DFT results

Crystal, Symmetry, Method, Volume per atom [Å³/atom]
BaTeSe2, C222, r2SCAN+rVV10, 35.5
Nb4MoC2N3, P-6m2, MACE-MPA-0 (machine-learned potential), 10.9
Y3Cu2, Cmmm, r2SCAN, 24.2
NaIn2F7, Cmmm, r2SCAN, 14.6